First-principles data

r2SCAN+rVV10 gives I41/amd Sn(100) on Fm-3m Ir2P(100), fit 2 a work of separation per unit area of 3.75 J/m^2, a minimum interfacial distance of 2.63 Å and a ΔΦ (Sn relative to Ir₂P) of -1.02 eV. r2SCAN+rVV10 gives Im-3m W(110) on Pnma NiGe(001) a work of separation per unit area of 3.79 J/m^2, a minimum interfacial distance of 2.49 Å and a ΔΦ (W relative to NiGe) of 0.313 eV.